formula & symmetry & method & remark & result \\
\hline
Nb₃CrB₇ & Cmcm & r²SCAN & metallic, and in good metals electrons carry most of the heat & bulk over shear modulus 1.31; longitudinal sound speed 9.27 km/s; transverse sound speed 5.70 km/s; mean sound speed 6.29 km/s; Debye temperature 893 K; minimum lattice thermal conductivity 2.6 W/(m K) \\
Li₂PaCl₆ & P4₂/mnm & r²SCAN & - & magnetic moment 0.11 μB per atom \\
ZnFeO(PO₄) & Cc & r²SCAN+U & - & mean spins with what they induce (Fe) 5 μB \\
Ti₂PtAuAl₂ & P6̄m2 & r²SCAN & - & reflectance (450 nm) 46 %; reflectance (550 nm) 52 %; reflectance (633 nm) 54 %; reflectance (650 nm) 54 % \\